formula  symmetry  method  result
Sr$_2$Ag$_4$GaSn$_3$  P$\bar{4}$m2, No. 115  r2SCAN meta-GGA  states at the Fermi level 0.43 per eV per atom
double perovskite Sr$_2$LuBiO$_6$  -  r2SCAN meta-GGA  energy above hull 0.0 meV/atom; cohesive energy 5.40 eV/atom; density 7.50 g/cm³; formation energy with spin-orbit coupling -2.627 eV/atom